compound, symmetry, functional, remark, result
In₂AlP₂Sb, "I4̄m2, tetragonal", DFT (LDA), -, unit cell volume 310.9 Å³; number of atoms in the cell 12; volume per atom 25.91 Å³
cesium potassium thallium arsenide (Cs₂KTlAs₂), "Ibam, orthorhombic", r2SCAN+rVV10, -, unit cell volume 880.1 Å³; number of atoms in the cell 24; volume per atom 36.67 Å³
Ba₄Cu₃Au intermetallic, "P6̄m2, hexagonal", DFT-r2SCAN, -, conventional cell volume (Z = 1) 297.6 Å³
beryllium mercury oxide (Be₃HgO₄), "I4̄2m, tetragonal", MACE-MPA-0 (machine-learned potential), -, cell volume (16 atoms) 147.9 Å³
cesium platinum telluride (Cs₂PtTe₂), "Immm, orthorhombic", r2SCAN+rVV10, -, unit cell volume (Z = 2) 375.9 Å³
Hg₂Zn₂STe₃, "Pmmm, orthorhombic", MACE-MPA-0 (machine-learned potential), -, volume of the unit cell 206.7 Å³; number of formula units Z 1
Tl2HgSnTe4, I-42m, r2SCAN+rVV10, -, conventional cell volume (Z = 2) 520.8 Å³
BiAsTe₃, "C2/m, monoclinic", r2SCAN+rVV10, -, unit cell volume 639.6 Å³; number of formula units Z 4
rubidium aluminum sulfide (RbAlS₂), "C2/c, monoclinic", DFT-HSE06, -, cell volume (Z = 4) 468.3 Å³
lutetium scandium antimonide (LuScSb₂), "P3̄m1, trigonal", r2SCAN+rVV10, -, volume of the unit cell (Z = 1) 108.4 Å³; volume per atom 27.11 Å³
cobalt magnesium zinc oxide (CoMg₃ZnO₅), "Imm2, orthorhombic", MACE-MPA-0 (machine-learned potential), -, cell volume 197.9 Å³; number of atoms in the cell 20; volume per atom 9.896 Å³
calcium gallium arsenide (CaGa₂As₂), "R3̄m, rhombohedral", r2SCAN+rVV10, -, cell volume V (hexagonal axes) 339.6 Å³; number of formula units Z 3; volume per atom 22.64 Å³
CrB₂C₂, "Pnnm, orthorhombic", DFT-r2SCAN, -, volume of the unit cell 82.40 Å³; number of atoms in the cell 10
zirconium iron silicide (ZrFe₄Si₂), "P4₂/mnm, tetragonal", HISS, doubtful, conventional cell volume (Z = 2) 196.3 Å³
LiGaO2, I41/amd, DFT-r2SCAN, -, cell volume V (16 atoms) 138.1 Å³
TiMnCoSn intermetallic, "F4̄3m, cubic", SOGGA, -, unit cell volume (16 atoms) 213.5 Å³
TaGaAl₂ intermetallic, "I4/mmm, tetragonal", DFT-PBEsol, -, unit cell volume (Z = 2) 124.2 Å³; volume per atom 15.53 Å³
Y₈Ti intermetallic, "I4/mmm, tetragonal", DFT-r2SCAN, -, unit-cell volume (Z = 2) 568.3 Å³
tungsten mononitride, "P6₃mc, hexagonal", CHGNet 0.3.0 (machine-learned potential), -, unit cell volume 47.56 Å³; number of formula units Z 2
PdAg3, I4/mmm, vdW-DF3-opt2, -, conventional cell volume (8 atoms) 132.3 Å³
hafnium titanium selenide (Hf₂TiSe₆), "C2/m, monoclinic", HSE06+D3, -, conventional cell volume (18 atoms) 440.6 Å³
GdNiAl₄ intermetallic, "Cmcm, orthorhombic", DFT-r2SCAN, -, unit cell volume (Z = 4) 412.3 Å³; volume per atom 17.18 Å³
mercury cadmium oxide (HgCd₅O₆), "C2/m, monoclinic", r2SCANh, -, volume of the unit cell (24 atoms) 315.4 Å³
CuAl₂AsSe₂, "I4̄m2, tetragonal", DFT-PBEsol, -, unit-cell volume (Z = 2) 261.6 Å³; volume per atom 21.80 Å³